rVV10 gives ZrTaSe2Te2 in P3m1 a unit cell volume of 161.3 Å³ and a number of atoms in the cell of 6.
DFT-r2SCAN gives AgPdF6 in P-1, No. 2 a unit cell volume (Z = 2) of 212.6 Å³.
PBEsol+U gives SrYbMg4Sb4 in P2/m a unit cell volume of 285.7 Å³ and a number of formula units Z of 1.
PET-OMat-S (machine-learned potential) gives Ag2NiSn in P4/nmm, No. 129 a unit cell volume (8 atoms) of 136.7 Å³.
DFT-HSE06 gives tetragonal CsO2 a unit cell volume (6 atoms) of 141.9 Å³.
revPBE gives CoSi in Fm-3m, No. 225 a unit cell volume (Z = 4) of 102.4 Å³.
DFT-r2SCAN gives KCu2F7 in Immm, No. 71 a unit cell volume (Z = 8) of 1023 Å³.
DFT-r2SCAN gives CaSi2CN2 in Cc, No. 9 a unit cell volume (Z = 4) of 276.2 Å³.